DFT results

With Stillinger-Weber (force field), we obtain for ZnTe (space group F-43m) (+1.5% biaxial strain in the (001) plane) an E(ε) − E(0) of 2.787 meV/atom and an average in-plane stress (tensile positive) of 1.063 GPa.

With PET-OMAD-S (machine-learned potential), we obtain for fluorite cadmium fluoride (biaxial ε_∥ = +1.6%, (001) plane) an E(ε) − E(0) of 3.915 meV/atom and an average in-plane stress (tensile positive) of 2.966 GPa.

Calculations on zinc blende indium phosphide (space group F-43m) (biaxial ε_∥ = +2.4%, (110) plane) with Vashishta (force field) yield an E(ε) − E(0) of 11.04 meV/atom and an average in-plane stress (tensile positive) of 2.835 GPa.

Calculations on InNaSe2 (space group R-3m) (biaxial ε_∥ = +3.6%, (0001) plane) with PBE+rVV10L yield an E(ε) − E(0) of 17.32 meV/atom and an average in-plane stress (tensile positive) of 3.018 GPa.

With PET-OMAD-S (machine-learned potential), we obtain for 3C-SiC (space group F-43m) (-2.4% biaxial strain in the (001) plane) an E(ε) − E(0) of 15.85 meV/atom and an average in-plane stress (tensile positive) of -10.54 GPa.

With GGA-PBEsol, we obtain for cubic aluminum arsenide ((001)-plane biaxial strain: -2.25%, cell clamped out of plane) an E(ε) − E(0) of 12.36 meV/atom and an average in-plane stress (tensile positive) of -4.016 GPa.

With PET-OMAD-S+D3(BJ) (machine-learned potential), we obtain for Ga3AlN4 (space group P3m1) (-2.25% uniaxial strain along [0001], other dimensions held) an E(ε) − E(0) of 6.727 meV/atom and an axial stress under uniaxial loading (tensile positive) of -8.826 GPa.

With optB88-vdW, we obtain for antifluorite sodium oxide (under uniaxial strain of -3% in the [001] direction, other dimensions fixed) an E(ε) − E(0) of 4.653 meV/atom and an axial stress under uniaxial loading (tensile positive) of -3.401 GPa.